Formula  Symmetry  Functional  Permittivity at 633 nm (ε1)  Permittivity at 633 nm (ε2)
BaPt₆Al₁₂ intermetallic  R-3m, #166  r²SCAN  3.6  25
Ba₂Ni₄CuSi₄ (barium nickel copper silicide)  C2/m, #12  r²SCAN  -2.2  12
Ba₆Mg₅Ag intermetallic  Cmmm, #65  r²SCAN  0.51  11
Ho2Au  Pnma  r²SCAN  -0.80  19
La6Co2Al  Immm  r²SCAN  -4.8  23
HfZr₂IrCu₂Al₃  Amm2, #38  r²SCAN  1.3  22
ytterbium dodecaboride (YbB₁₂)  Fm-3m, #225  r²SCAN  5.8  10
MgCu5Ge2  P4/mmm  r²SCAN  2.6  24
Bi2InO6  P321  r²SCAN  3.6  4.9
Ca₂MgPt₃ intermetallic  R-3m, #166  r²SCAN  -1.1  16
Sr₂RhPtGa₄ intermetallic  Amm2, #38  r²SCAN  -8.5  12
BaPdZn intermetallic  P-6m2, #187  r²SCAN  -5.9  15